Calculated properties

- BaAg₂MgV₂O₈ (No. 147): r2SCAN meta-GGA percent expansion of the a axis for 1% volume expansion 0.25, percentage change in lattice constant c for a volume change of 1% 0.50